DFT results

According to PBE, Al2SbP [P-4m2] has a unit cell volume of 100.6 Å³ and a number of atoms in the cell of 4.
According to PBEsol, spinel Sn3N4 [Fd-3m] has a unit cell volume (Z = 8) of 739.2 Å³.